DFT results

Within r²SCAN, LaAuZn3 (I4mm) is found to have an energy above hull of 19 meV/atom, a cohesive energy of 2.85 eV/atom, a states at Fermi level of 0.71 per eV per atom, an unenhanced Sommerfeld coefficient of 8.35 mJ/(mol K²), a density of 8.81 g/cm³ and a formation energy with spin-orbit coupling of -0.509 eV/atom. Ga2TeSe2 (Cc) was studied in r²SCAN+rVV10, where its vibrational entropy (50 K) equals 31.0 J/(mol K), its vibrational entropy (100 K) equals 77.0 J/(mol K), its vibrational entropy (200 K) equals 146.5 J/(mol K), its vibrational entropy (298 K) equals 192.5 J/(mol K), its vibrational entropy (600 K) equals 277.0 J/(mol K) and its vibrational entropy (1000 K) equals 340.5 J/(mol K). Within r²SCAN, strontium diazenide (SrN2) (I4/mmm) is found to have a vibrational entropy (50 K) of 5.1 J/(mol K), a vibrational entropy (100 K) of 20.1 J/(mol K), a vibrational entropy (200 K) of 51.0 J/(mol K), a vibrational entropy (298 K) of 73.8 J/(mol K), a vibrational entropy (600 K) of 119.1 J/(mol K) and a vibrational entropy (1000 K) of 154.8 J/(mol K). Within PBEsol+DMFT, Ca2Rh3As (R-3m) (+1% biaxial strain in the (0001) plane) is found to have an electronic heat capacity coefficient γ of 8.742 mJ/(mol K²).